First-principles data

lead hafnium sulfide (PbHfS3) (space group No. 62) was studied in r2SCAN, where its magnetic moment per formula unit equals 0.00 μB.